DFT results

When ScSbCr2O6 (R3) is calculated with LDA (remark: not the ground state), the total magnetic moment per atom is 0.6 μB/atom.

When AlCd2NaF8 (Cmmm) is calculated with HSE06, the calculated minimum direct energy gap is 6.41 eV and the calculated band gap in the presence of spin-orbit coupling is 6.39 eV.

When Ta2SrLi2O7 (Cmcm) (at 300 K) is calculated with r2SCAN, the phononic part of the thermal conductivity for heat flow along the crystallographic a axis is 2.0 W m-1 K-1, the phonon thermal conductivity along b is 5.5 W m-1 K-1 and the lattice thermal conductivity along [001] is 5.4 W m-1 K-1.

When Ag6MgSc2 (C2/m) is calculated with r2SCAN, the density of states at the Fermi level is 0.49 per eV per atom.

When RhTb2Si3 (P63/mmc) is calculated with r2SCAN, the density of states at the Fermi level is 0.25 per eV per atom.

When double perovskite TaAlCa2O6 is calculated with r2SCAN, the hull distance is 0.0 meV/atom, the E_coh is 6.64 eV/atom, the ρ is 5.76 g/cm3 and the E_form (SOC) is -3.363 eV/atom.

We ran r2SCAN on Sn6InMg5 (Immm) and found that its real permittivity ε′ at 633 nm is -25 and its ε2 at 633 nm is 20.

When NaICl2 (R-3m) is calculated with r2SCAN+rVV10, the hull distance is 40 meV/atom, the E_coh is 2.46 eV/atom, the ρ is 2.98 g/cm3 and the E_form (SOC) is -1.167 eV/atom.

When vanadium substituting for Ge in GeSe2 (Fdd2) (site 16b at 0.12 0.14 -0.02) is calculated with r2SCAN+rVV10 with HSE06 band edges, the ZPL position for hole capture by a center of charge -1 is 1.60 eV, the structural relaxation energy after a defect of charge -1 captures a hole is 0.30 eV, the average phonon energy for hole capture in charge state -1 is 26 meV, the lower-bound estimate of the Huang–Rhys parameter S for hole trapping in charge state -1 is 11.6, the classical barrier for nonradiative hole capture in charge state -1 is 1.41 eV and the free-to-bound emission peak (radiative hole capture, initial q = -1) is 1.30 eV.

We ran r2SCAN on AlCuZr2 (P4/mmm) and found that its width of the hyperbolic region is 0.00 eV and its avg. Im ε_inter for λ from 800 to 2500 nm is 41.

We ran r2SCAN on HfScB4 (P6/mmm) and found that its Sc 3d contribution to N(EF) in states per eV per Sc atom is 0.51, its Hf 5d contribution to N(EF) in states per eV per Hf atom is 0.39 and its B 2p contribution to N(EF) in states per eV per B atom is 0.080.

When tetragonal TlS (I4/mcm) is calculated with r2SCAN + SOC (remark: The undoped crystal's own electrons and holes change the coefficient by 10 μV/K or more up to 10¹⁸ per cm³ at 600 K and up to 10¹⁹ at 900 K, and the second set's often at heavier doping and lower temperature too. Those values, of which some even have their sign reversed, hang on the gap, and on giving electrons and holes the same relaxation time. r2SCAN usually makes a gap too narrow. HSE06 gives these bands a gap of 1.04 eV), the Seebeck coefficient at zero doping and T = 300 K is -288 uV/K, the Seebeck coefficient at zero doping and T = 600 K is -181 uV/K and the Seebeck coefficient at zero doping and T = 900 K is -138 uV/K.